{"compound": "AlZn3Pt4", "space_group": "I4/mmm, tetragonal", "method": "r²SCAN", "minimum Pt–Al interatomic distance [Å]": 2.64, "minimum Pt–Zn interatomic distance [Å]": 2.64}
{"compound": "CdGeO3", "space_group": "C2/c, monoclinic", "method": "r²SCAN", "minimum Ge–O interatomic distance [Å]": 1.72, "minimum Cd–O interatomic distance [Å]": 2.18}
{"compound": "CaCuAlSi2", "space_group": "I-4m2", "method": "r²SCAN", "NN Si–Si separation [Å]": 2.36, "minimum Al–Si interatomic distance [Å]": 2.47, "minimum Cu–Si interatomic distance [Å]": 2.47, "minimum Ca–Si interatomic distance [Å]": 3.14}
{"compound": "Mn4CrNb", "space_group": "F-43m, cubic", "method": "r²SCAN", "NN Mn–Mn separation [Å]": 2.44, "minimum Cr–Mn interatomic distance [Å]": 2.89, "minimum Nb–Mn interatomic distance [Å]": 2.89}
{"compound": "Pt15PdFe4", "space_group": "P4/mmm, tetragonal", "method": "r²SCAN", "minimum Fe–Pt interatomic distance [Å]": 2.69, "NN Pt–Pt separation [Å]": 2.72, "minimum Pd–Pt interatomic distance [Å]": 2.76}
{"compound": "Tl2Cu5Cm3S8", "space_group": "Cm, monoclinic", "method": "r²SCAN", "minimum Cu–S interatomic distance [Å]": 2.25, "shortest Cm–S bond length [Å]": 2.69, "minimum Tl–Cu interatomic distance [Å]": 3.01, "minimum Tl–S interatomic distance [Å]": 3.09}
{"compound": "CuLaCaSe3", "space_group": "Cmcm, orthorhombic", "method": "r2SCAN+rVV10", "minimum Cu–Se interatomic distance [Å]": 2.44, "minimum La–Se interatomic distance [Å]": 2.97, "minimum Ca–Se interatomic distance [Å]": 3.00}
{"compound": "Ba4Po3O10", "space_group": "I4/mmm, tetragonal", "method": "r²SCAN", "minimum Po–O interatomic distance [Å]": 2.20, "minimum Ba–O interatomic distance [Å]": 2.53}
{"compound": "AlRh3Y2", "space_group": "R-3m, rhombohedral", "method": "r²SCAN", "minimum Rh–Al interatomic distance [Å]": 2.53, "minimum Y–Rh interatomic distance [Å]": 2.86}
{"compound": "Tl2BaSe2O6", "space_group": "R-3m, rhombohedral", "method": "r2SCAN+rVV10", "minimum Se–O interatomic distance [Å]": 1.70, "minimum Ba–O interatomic distance [Å]": 2.59, "minimum Tl–O interatomic distance [Å]": 2.87}
{"compound": "YPTe", "space_group": "Pnma, orthorhombic", "method": "r²SCAN", "NN P–P separation [Å]": 2.28, "minimum Y–P interatomic distance [Å]": 2.85, "minimum Y–Te interatomic distance [Å]": 3.02}
{"compound": "BePa2B10", "space_group": "Pbam, orthorhombic", "method": "r²SCAN", "NN B–B separation [Å]": 1.62, "minimum Be–B interatomic distance [Å]": 2.02, "minimum Pa–B interatomic distance [Å]": 2.78}
{"compound": "NbLiO3", "space_group": "C2/m, monoclinic", "method": "r²SCAN", "minimum Nb–O interatomic distance [Å]": 1.94, "minimum Li–O interatomic distance [Å]": 2.04}
{"compound": "CoSn2", "space_group": "Fm-3m", "method": "r²SCAN", "minimum Co–Sn interatomic distance [Å]": 2.66}
{"compound": "InAg7F12", "space_group": "R-3, rhombohedral", "method": "r²SCAN", "minimum In–F interatomic distance [Å]": 2.09, "minimum Ag–F interatomic distance [Å]": 2.14}
{"compound": "V8Mo", "space_group": "I4/mmm", "method": "r²SCAN", "NN V–V separation [Å]": 2.57, "minimum V–Mo interatomic distance [Å]": 2.62}
{"compound": "NaTl2Al3F12", "space_group": "R-3m", "method": "r²SCAN", "minimum Al–F interatomic distance [Å]": 1.77, "minimum Na–F interatomic distance [Å]": 2.32, "minimum Tl–F interatomic distance [Å]": 2.68}
{"compound": "Y2Co17", "space_group": "P63/mmc", "method": "r²SCAN", "NN Co–Co separation [Å]": 2.28, "minimum Y–Co interatomic distance [Å]": 2.89}
{"compound": "CoNi2NaO6", "space_group": "C2/m, monoclinic", "method": "r2SCAN+U", "minimum Ni–O interatomic distance [Å]": 1.86, "minimum Co–O interatomic distance [Å]": 1.89, "minimum Na–O interatomic distance [Å]": 2.42}
{"compound": "Zn3AsIBr2", "space_group": "Pm", "method": "r2SCAN+rVV10", "minimum Zn–As interatomic distance [Å]": 2.35, "minimum Zn–Br interatomic distance [Å]": 2.43, "minimum Zn–I interatomic distance [Å]": 2.71}
{"compound": "CuAg2BrCl2", "space_group": "Cmc2_1, orthorhombic", "method": "r2SCAN+rVV10", "minimum Cu–Cl interatomic distance [Å]": 2.28, "minimum Cu–Br interatomic distance [Å]": 2.40, "minimum Ag–Cl interatomic distance [Å]": 2.59}
{"compound": "Sn5Rh3Ca2", "space_group": "Cmc2_1, orthorhombic", "method": "r²SCAN", "minimum Rh–Sn interatomic distance [Å]": 2.62, "minimum Ca–Rh interatomic distance [Å]": 2.86, "minimum Ca–Sn interatomic distance [Å]": 3.16}
{"compound": "BeCeCsS4", "space_group": "P2_1/m, monoclinic", "method": "r2SCAN+rVV10", "minimum Be–S interatomic distance [Å]": 2.04, "minimum Ce–S interatomic distance [Å]": 2.64, "minimum Cs–S interatomic distance [Å]": 3.32}
{"compound": "Cs2NaCrO4", "space_group": "P21", "method": "r2SCAN+U", "minimum Cr–O interatomic distance [Å]": 1.69, "minimum Na–O interatomic distance [Å]": 2.32, "minimum Cs–O interatomic distance [Å]": 3.04}
{"compound": "PuLiCsCl4", "space_group": "P2_1/m, monoclinic", "method": "r2SCAN+rVV10", "minimum Li–Cl interatomic distance [Å]": 2.20, "minimum Pu–Cl interatomic distance [Å]": 2.88, "minimum Cs–Cl interatomic distance [Å]": 3.31}
{"compound": "AlPdNiTi", "space_group": "F-43m, cubic", "method": "r²SCAN", "minimum Ni–Al interatomic distance [Å]": 2.62, "minimum Ti–Ni interatomic distance [Å]": 2.62, "minimum Ti–Pd interatomic distance [Å]": 2.62}
{"compound": "Mg2Sr6N", "space_group": "Fm-3m, cubic", "method": "r²SCAN", "minimum Sr–N interatomic distance [Å]": 2.60, "minimum Sr–Mg interatomic distance [Å]": 3.91}
{"compound": "GaInSc4C2", "space_group": "P-6m2, hexagonal", "method": "r²SCAN", "minimum Sc–C interatomic distance [Å]": 2.26, "minimum Sc–Ga interatomic distance [Å]": 3.05, "minimum Sc–In interatomic distance [Å]": 3.28}
{"compound": "Zr2Sc", "space_group": "Cmcm, orthorhombic", "method": "r²SCAN", "NN Zr–Zr separation [Å]": 3.17, "minimum Sc–Zr interatomic distance [Å]": 3.19}
{"compound": "Ga3ZnSc3", "space_group": "C2/m, monoclinic", "method": "r²SCAN", "minimum Zn–Ga interatomic distance [Å]": 2.44, "NN Ga–Ga separation [Å]": 2.50, "minimum Sc–Ga interatomic distance [Å]": 2.82}
{"compound": "AgRu2La4", "space_group": "Cc, monoclinic", "method": "r²SCAN", "minimum La–Ru interatomic distance [Å]": 2.49, "minimum Ru–Ag interatomic distance [Å]": 2.91}
{"compound": "PbIn2I6", "space_group": "R3", "method": "r2SCAN+rVV10", "minimum In–I interatomic distance [Å]": 2.90, "minimum Pb–I interatomic distance [Å]": 3.19}